Simulation summary

Task: estimate the r²SCAN, against HSE06's band edges result for molybdenum replacing silicon (MoSi) in δ′-SrSiO<sub>3</sub>.
Answer: defect's donor level, below the conduction-band bottom 2.61 eV, defect's acceptor level, above the valence-band top 4.66 eV and defect's deepest level, from the nearer band edge 2.61 eV

Task: estimate the r²SCAN, against HSE06's band edges result for the nitrogen interstitial (N<sub>i</sub>) in cotunnite-type CaF<sub>2</sub>.
Answer: defect's donor level, below the conduction-band bottom 6.68 eV, defect's acceptor level, above the valence-band top 5.31 eV and defect's deepest level, from the nearer band edge 4.71 eV

Task: estimate the r²SCAN, against HSE06's band edges result for the cobalt interstitial (Co<sub>i</sub>) in LaAl<sub>3</sub>O<sub>6</sub> in C2/c, #15.
Answer: defect's donor level, below the conduction-band bottom 1.24 eV, defect's acceptor level, above the valence-band top 5.15 eV and defect's deepest level, from the nearer band edge 2.73 eV

Q: What does r²SCAN+rVV10, against HSE06's band edges give for the hydrogen interstitial (H<sub>i</sub>) in CdBe<sub>3</sub>Te<sub>4</sub> in I-42m, #121?
A: The defect's donor level, below the conduction-band bottom is 2.03 eV, the defect's acceptor level, above the valence-band top is 0.71 eV, the defect's deepest level, from the nearer band edge is 0.71 eV and the formation energy of interstitial H⁺ at the valence-band top is 1.41 eV.

Task: estimate the r²SCAN, against HSE06's band edges result for the cobalt interstitial (Co<sub>i</sub>) in Cd<sub>2</sub>Si<sub>2</sub>As<sub>3</sub>P in C2, #5.
Answer: defect's donor level, below the conduction-band bottom 0.73 eV, defect's acceptor level, above the valence-band top 1.40 eV and defect's deepest level, from the nearer band edge 0.73 eV

Q: What does r²SCAN, against HSE06's band edges give for the hydrogen interstitial (H<sub>i</sub>) in Li<sub>4</sub>Be<sub>4</sub>Sb<sub>3</sub>As in I-42m, #121?
A: The defect's donor level, below the conduction-band bottom is 1.67 eV, the defect's acceptor level, above the valence-band top is 0.04 eV, the defect's deepest level, from the nearer band edge is 0.04 eV and the formation energy of interstitial H⁺ at the valence-band top is 1.59 eV.

Task: estimate the a hydrogen-like model (on r²SCAN's band mass) result for the silver interstitial (Ag<sub>i</sub>) in PtSi<sub>64</sub> in R-3m, #166 (remark: a hydrogen-like estimate).
Answer: defect's donor level, below the conduction-band bottom 0.03 eV and defect's deepest level, from the nearer band edge 0.03 eV

Q: What does r²SCAN, against HSE06's band edges give for the zinc interstitial (Zn<sub>i</sub>) in wurtz-stannite Ag<sub>2</sub>CdSiS<sub>4</sub>?
A: The defect's donor level, below the conduction-band bottom is 1.16 eV and the defect's deepest level, from the nearer band edge is 1.05 eV.